Computed values

Task: estimate the DFT (r2SCAN) result for La3MgAl2O9 (space group P-3m1).
Answer: N(E_F) 0.42 per eV per atom

Q: What does r²SCAN with HSE06 band edges give for Ga_i in zinc-blende GaP (at the chemical potential limit most favorable to the defect)?
A: The midgap formation energy is 3.56 eV.

Task: estimate the r²SCAN+U result for UNa2Br6 (space group P-3m1, no. 164).
Answer: K/μ 1.98, longitudinal speed of sound 2.43 km s⁻¹, transverse acoustic velocity 1.34 km s⁻¹, average acoustic velocity 1.49 km s⁻¹, θ_D 138 K and minimum lattice thermal conductivity 0.28 W m⁻¹ K⁻¹

Task: estimate the r²SCAN with HSE06 band edges result for substitutional vanadium on the Mg site in Zn3MgS4 (space group I-42m, no. 121).
Answer: unpaired-electron count n_unp at a net charge of +2 1, unpaired-electron count n_unp at a net charge of +1 2 and unpaired-electron count n_unp at a net charge of 0 3